Computed values

Calculations on O10Sn3Sr4 in I4/mmm with DFT (PBEsol) yield a cell volume V of 475.2 Å³ and a number of formula units Z of 2.
With PET-MAD-S 1.6 (machine-learned potential), we obtain for AlC4HfTa2 in P-1 a unit cell volume of 88.95 Å³, a number of atoms in the cell of 8 and a volume per atom of 11.12 Å³.